Simulation summary

| crystal | symmetry | case | functional | result |
|---|---|---|---|---|
| KCdNpCl₆ | #163 | - | r²SCAN+U | NN Cd–Cl separation 2.64 Å; NN Np–Cl separation 2.77 Å; NN K–Cl separation 3.16 Å |
| Fe4RhPd4 | I4/mmm | neutral Pd vacancy, 27-atom cell, from the pure elements | r²SCAN | formation enthalpy 1.76 eV |